Br₆In₂KTi (P-1) by r²SCAN+U+rVV10 -> saturation magnetization 0.035 T
CdCl₆NaPu (P-31c) by r²SCAN+U -> saturation magnetization 0.23 T
Eu₄KS₅ (C2/m) by r²SCAN+rVV10 -> saturation magnetization 1.22 T, electron spin polarisation at εF 100 %
CuTiZn₆ (P4/mmm) by DFT-r2SCAN -> saturation magnetization 0.032 T, electron spin polarisation at εF -3 %